Computed values

| Formula | Symmetry | Case | Theory | Remark | Result |
|---|---|---|---|---|---|
| Ba2La(CO3)3F(013) | P21/m | terminated by F over 4 O | r²SCAN | - | filled surface states above valence top 0.22 eV; empty surface states below conduction bottom 0.64 eV; tensile surface stress averaged over directions 0.7 N/m |
| LiTaO3 | Pnma | (001) surface, ending in O (out of 3 O) over half a plane of Li, Ta, 3 O, 2 O (out of 3 O) and Ta | r²SCAN | - | filled surface states above valence top 0.58 eV; tensile surface stress averaged over directions -3.2 N/m |
| Mg2(BO3)F(110) | Pnma | terminated by a half layer of O2F2 over Mg | r²SCAN | - | filled surface states above valence top 0.49 eV; empty surface states below conduction bottom 0.79 eV; tensile surface stress averaged over directions 1.1 N/m |
| Cs2AgCl3(100) | Pnma | terminated by Cs over Cl | r2SCAN+rVV10 | - | filled surface states above valence top 0.19 eV; tensile surface stress averaged over directions 0.1 N/m |
| C-type FeP3O9(010) | - | terminated by FeO over O | r2SCAN+U | - | filled surface states above valence top 1.30 eV; empty surface states below conduction bottom 0.85 eV; tensile surface stress averaged over directions 0.2 N/m |
| LaCuOTe | P4/nmm | (101) surface, ending in Te over CuO | r²SCAN | - | filled surface states above valence top 0.36 eV; tensile surface stress averaged over directions 0.5 N/m |
| BaSi6N8(110) | Imm2 | terminated by a half layer of Ba over N | r²SCAN | - | filled surface states above valence top 0.12 eV; empty surface states below conduction bottom 0.79 eV; tensile surface stress averaged over directions -0.8 N/m |
| Rh2O3(II)-type Fe2O3(101) | - | terminated by O over Fe | r2SCAN+U | - | filled surface states above valence top 0.17 eV; tensile surface stress averaged over directions -1.8 N/m |
| PtAs2 | Pa-3 | (110) surface, ending in As over Pt2As2 | r²SCAN | - | filled surface states above valence top 0.13 eV; tensile surface stress averaged over directions 0.7 N/m |
| YSc3(BO3)4(1-12) | P-1 | terminated by 3 O over O | r²SCAN | - | filled surface states above valence top 0.50 eV; tensile surface stress averaged over directions 1.5 N/m |
| CuNi2(PO4)2(010) | P21/c | terminated by O (out of PO2) over PO (out of PO2), Ni, O, O, Cu, O, O, Ni and PO2 | r2SCAN+U | - | filled surface states above valence top 0.97 eV; tensile surface stress averaged over directions 1.7 N/m |
| Na2MgCl4 | Pbam | (100) surface, ending in Cl over Cl and Na | r²SCAN | - | filled surface states above valence top 0.75 eV; empty surface states below conduction bottom 0.31 eV; tensile surface stress averaged over directions -0.1 N/m |
| BaAgSF | P4/nmm | (101) surface, ending in S over AgF | r²SCAN | - | filled surface states above valence top 0.49 eV; tensile surface stress averaged over directions 0.2 N/m |
| cation-ordered orthorhombic ZnTiN2(110) | - | terminated by TiN over N | r²SCAN | - | filled surface states above valence top 0.47 eV; empty surface states below conduction bottom 0.33 eV; tensile surface stress averaged over directions 1.6 N/m |
| NiAs2O6(10-12) | P-31m | terminated by O over As | r2SCAN+U | - | filled surface states above valence top 0.68 eV; tensile surface stress averaged over directions 1.4 N/m |
| ScGaO3 | C2/c | (110) surface, ending in O over Sc | r²SCAN | - | filled surface states above valence top 0.27 eV; tensile surface stress averaged over directions 0.8 N/m |
| SrMgAsF | P4/nmm | (100) surface, ending in SrMgAsF over SrMgAsF | r²SCAN | - | filled surface states above valence top 0.28 eV; tensile surface stress averaged over directions -0.5 N/m |
| V2WO8(010) | Cm | terminated by V2WO8 over V2WO8 | r²SCAN | - | filled surface states above valence top 0.94 eV; tensile surface stress averaged over directions 1.9 N/m |
| Ho2O3 | Ia-3 | (201) surface, ending in O over Ho, HoO2, 2 O and O | r²SCAN | 4f levels left out | filled surface states above valence top 1.11 eV; empty surface states below conduction bottom 0.70 eV; tensile surface stress averaged over directions -0.6 N/m |
| Ba2NdBiO6(001) | C2/m | terminated by a half layer of Bi over 2 O | r²SCAN | 4f levels left out | filled surface states above valence top 0.72 eV; tensile surface stress averaged over directions 0.5 N/m |
| HP3-SiS2(101) | - | terminated by a half layer of S over S and Si | r²SCAN | - | filled surface states above valence top 1.62 eV; empty surface states below conduction bottom 0.81 eV; tensile surface stress averaged over directions 0.0 N/m |
| Y2ZnO4(311) | C2/m | terminated by ZnO (out of Y2ZnO4) over Y2O3 (out of Y2ZnO4) and Y2ZnO4 | r²SCAN | - | filled surface states above valence top 0.16 eV; tensile surface stress averaged over directions 0.9 N/m |
| Ca4MnF10(10-11) | R-3m | terminated by F over F, Ca, F, Ca, F, F and Mn | r2SCAN+U | - | filled surface states above valence top 0.51 eV; tensile surface stress averaged over directions 1.1 N/m |
| Bi2MoO6(110) | Cmce | terminated by O over Bi, O and MoO2 | r²SCAN | - | filled surface states above valence top 0.24 eV; tensile surface stress averaged over directions -1.2 N/m |